| crystal | space group | system | functional | ρc_v [MJ/(m³ K)] |
|---|---|---|---|---|
| SrMo3O6(PO4)2 | P21/m, monoclinic | 300 K | r2SCAN+U | 2.16 |
| La(SO4)Cl | P21/c, monoclinic | 300 K | r2SCAN | 1.88 |